Simulation summary

crystal & functional & remark & result \\
\hline
I4/mmm Pt2Si (100) deposited on F-43m TaRuSb (100) & r2SCAN+rVV10 & this method failed a lab check: work of separation & work of interfacial separation 2.77 J/m² \\
Cmcm TaB(010) on Pm-3m LaMg(110) & r2SCAN+rVV10 & - & work of interfacial separation 3.23 J/m²; d_min (film–substrate) 2.80 Å; Φ(TaB) − Φ(LaMg) 1.29 eV \\
Fm-3m NbN (100) deposited on I4/mcm CuAl2 (101) & r2SCAN+rVV10 & - & work of interfacial separation 1.70 J/m²; d_min (film–substrate) 1.92 Å; Φ(NbN) − Φ(CuAl2) -1.46 eV \\
Fm-3m Na2Se (111) deposited on Pnma SrZrO3 (010), coincidence cell 2 & r2SCAN+rVV10 & - & work of interfacial separation 0.988 J/m²; d_min (film–substrate) 2.22 Å; dipole potential step across the interface -0.462 eV \\
Fm-3m Pt (110) deposited on Pmmn Cu3Ge (001) & r2SCAN+rVV10 & - & work of interfacial separation 3.87 J/m²; d_min (film–substrate) 2.34 Å; Φ(Pt) − Φ(Cu3Ge) 0.752 eV \\
R-3m BaSiF6(10-10) on P213 RuGe(100) & r2SCAN+rVV10 & - & work of interfacial separation 0.39 J/m²; d_min (film–substrate) 2.27 Å; dipole potential step across the interface -0.24 eV \\
I-42d MgGeAs2(110) on I-42d CdSnP2(110) & r2SCAN+rVV10 & - & work of separation (WoS) 1.63 J/m²; closest approach of atoms across the junction 2.34 Å; potential energy step across the interfacial dipole layer -0.18 eV \\
I4/mmm Gd2BiO2(001) on Pm-3m FeNi3(100) & r2SCAN+rVV10 & - & work of interfacial separation 2.95 J/m²; d_min (film–substrate) 2.87 Å; Φ(Gd2BiO2) − Φ(FeNi3) -0.894 eV \\
Fm-3m BaO (100) deposited on P63/m Si3N4 (10-10) & r2SCAN+rVV10 & - & work of interfacial separation 2.57 J/m²; d_min (film–substrate) 1.64 Å \\
I41/a BaWO4 (001) deposited on I-42d ZnCN2 (100) & r2SCAN+rVV10 & - & work of interfacial separation 0.408 J/m²; d_min (film–substrate) 2.02 Å; dipole potential step across the interface -0.850 eV \\
P42/mnm IrO2 (110) deposited on Fm-3m Cs2ZrCl6 (100) & r2SCAN+rVV10 & this method failed a lab check: work of separation & work of interfacial separation 0.54 J/m² \\
P21/c La2SiO5 (100) deposited on I41/a AgTcO4 (112) & r2SCAN+rVV10 & - & work of interfacial separation 0.940 J/m²; d_min (film–substrate) 2.32 Å; dipole potential step across the interface -2.26 eV \\
Pm-3m LaSn3 (100) deposited on Fm-3m SrO (100) & r2SCAN+rVV10 & this method failed a lab check: work of separation & work of interfacial separation 0.651 J/m² \\
P42/mnm SnO2(100) on P4mm BaTiO3(110) & r2SCAN+rVV10 & - & work of interfacial separation 1.93 J/m²; d_min (film–substrate) 1.93 Å; dipole potential step across the interface 1.61 eV \\
Pm-3m TbMg (100) deposited on Fddd TiSi2 (111) & r2SCAN+rVV10 & - & work of interfacial separation 3.07 J/m²; d_min (film–substrate) 2.66 Å; Φ(TbMg) − Φ(TiSi2) -1.66 eV \\
I-42d ZnSiAs2 (110) deposited on Fm-3m SrCl2 (110) & r2SCAN+rVV10 & - & work of interfacial separation 0.336 J/m²; d_min (film–substrate) 2.19 Å; dipole potential step across the interface 1.42 eV \\
Pnma CaSnO3 (001) deposited on Pm-3m BaSnO3 (110) & r2SCAN+rVV10 & - & work of interfacial separation 3.12 J/m²; d_min (film–substrate) 2.04 Å; dipole potential step across the interface -0.0253 eV \\
P42/nmc HfO2 (100) deposited on R-3m CdCN2 (01-12) & r2SCAN+rVV10 & - & work of interfacial separation 1.77 J/m²; d_min (film–substrate) 2.27 Å; dipole potential step across the interface 0.253 eV \\
P63/mmc C (0001) deposited on P21/m ZrSe3 (001) & r2SCAN+rVV10 & this method failed a lab check: work of separation & work of interfacial separation 0.31 J/m² \\
Fd-3m YIr2 (111) deposited on R-3m HgIn (01-12) & r2SCAN+rVV10 & - & work of interfacial separation 2.88 J/m²; d_min (film–substrate) 2.64 Å; Φ(YIr2) − Φ(HgIn) -0.503 eV \\
two-layer CrSe2 & r2SCAN+rVV10 & this method failed a lab check: work of separation & interlayer separation energy 0.438 J/m² \\
R-3m Ba3P2O8 (0001) deposited on P-3m1 Tm2O2S (0001) & r2SCAN+rVV10 & - & work of interfacial separation 0.507 J/m²; d_min (film–substrate) 2.35 Å; dipole potential step across the interface -2.26 eV \\
Pbcn Mo2C (010) deposited on Pnma Ca2GeO4 (100) & r2SCAN+rVV10 & this method failed a lab check: work of separation & work of interfacial separation 1.31 J/m² \\
Fm-3m PbSe (110) deposited on F-43m AlSb (110) & r2SCAN+rVV10 & - & work of interfacial separation 1.10 J/m²; d_min (film–substrate) 2.43 Å \\
P63/mmc Er(10-11) on Fm-3m CaO(100) & r2SCAN+rVV10 & this method failed a lab check: work of separation & work of interfacial separation 1.15 J/m² \\
P63mc CdBr2 (0001) [4H polytype] deposited on C2/m MgV2O6 (201) & r2SCAN+rVV10 & - & work of interfacial separation 0.179 J/m²; d_min (film–substrate) 3.01 Å; dipole potential step across the interface -0.0886 eV \\
Fm-3m PbS (100) deposited on Fm-3m NiO (100) & r2SCAN+rVV10 & - & work of interfacial separation 0.97 J/m²; d_min (film–substrate) 2.62 Å; dipole potential step across the interface -0.75 eV \\
Fm-3m CaSe (100) deposited on Fm-3m CaS (100), coincidence cell 2 & r2SCAN+rVV10 & - & work of interfacial separation 0.344 J/m²; d_min (film–substrate) 3.07 Å; dipole potential step across the interface 0.104 eV \\
Fm-3m HoN (100) deposited on Pm-3m BaSnO3 (110) & r2SCAN+rVV10 & - & work of interfacial separation 1.35 J/m²; d_min (film–substrate) 2.13 Å; dipole potential step across the interface -0.888 eV \\
Fm-3m RbI (100) deposited on P2/c ZnWO4 (110) & r2SCAN+rVV10 & - & work of interfacial separation 0.406 J/m²; d_min (film–substrate) 2.64 Å; dipole potential step across the interface -2.08 eV \\
V (110) bonded to tetragonal zirconia-type ZrO2 (001) & r2SCAN+rVV10 & this method failed a lab check: a work of adhesion's change between two substrates & work of separation (WoS) 2.99 J/m²; work of adhesion (capped at twice the metal surface energy) 2.99 J/m²; wetting angle 89 ° \\
I-42d CuBS2 (110) deposited on P63/mmc WS2 (0001) & r2SCAN+rVV10 & - & work of interfacial separation 0.27 J/m²; d_min (film–substrate) 3.25 Å; dipole potential step across the interface -0.10 eV \\